formula, symmetry, case, theory, remark, result
Ag3SbSe2S2, C2, H_i, r²SCAN+rVV10 with HSE06 band edges, -, (+1/0) donor level above the valence band 0.89 eV; (+1/0) donor level below the conduction band 0.19 eV; (0/-1) acceptor level above the valence band 0.92 eV; (0/-1) acceptor level below the conduction band 0.17 eV
aluminium tetraoxycarbide, Cmc21, N_C, DD-RSH-CAM, further charges may be stable, (+1/0) donor level above the valence band 5.89 eV; (+1/0) donor level below the conduction band 0.83 eV; (0/-1) acceptor level above the valence band 6.55 eV; (0/-1) acceptor level below the conduction band 0.17 eV
BiSc(BO3)2, R-3, N_O, DFT-HSE06, -, (0/-1) acceptor level above the valence band 1.56 eV; (0/-1) acceptor level below the conduction band 3.57 eV
tricalcium tellurate, P21/c, "Cl_O, crystallographic site 4e, x/a = 0.26, y/b = 0.73, z/c = 0.43", DFT-HSE06, -, (+1/0) donor level above the valence band 3.92 eV; (+1/0) donor level below the conduction band 1.53 eV; (0/-1) acceptor level above the valence band 3.98 eV; (0/-1) acceptor level below the conduction band 1.47 eV